{"formula": "triclinic Fe10CoNi", "sg": "P-1", "xc": "DFT-r2SCAN", "unit cell volume (Z = 1) [Å³]": 138.9, "volume per atom [Å³]": 11.58}
{"formula": "tetragonal PtPd6Cu", "sg": "P4/mmm", "xc": "DFT-r2SCAN", "volume of the conventional unit cell (Z = 1) [Å³]": 116.9}
{"formula": "monoclinic CaZr5C3", "sg": "Cm", "xc": "DFT-r2SCAN", "unit-cell volume [Å³]": 329.0, "number of formula units Z": 2, "volume per atom [Å³]": 18.28}
{"formula": "monoclinic Pt2Sn2MoWS12", "sg": "C2", "xc": "rev-vdW-DF2", "volume of the conventional unit cell [Å³]": 756.2, "number of formula units Z": 2, "volume per atom [Å³]": 21.01}
{"formula": "tetragonal ZrO2", "sg": "P4_2/nmc", "xc": "SevenNet-0 (machine-learned potential)", "volume of the conventional unit cell [Å³]": 70.50, "number of atoms in the cell": 6}
{"formula": "hexagonal SrCdZn", "sg": "P-6m2", "xc": "DFT-r2SCAN", "unit cell volume [Å³]": 82.38, "number of formula units Z": 1, "volume per atom [Å³]": 27.46}
{"formula": "cubic NiSeTe", "sg": "P2_13", "xc": "DFT-PBEsol", "volume of the unit cell [Å³]": 224.0, "number of formula units Z": 4}
{"formula": "Rb3ZnH5", "sg": "I4/mcm", "xc": "DFT-r2SCAN", "volume of the unit cell [Å³]": 712.8, "number of formula units Z": 4}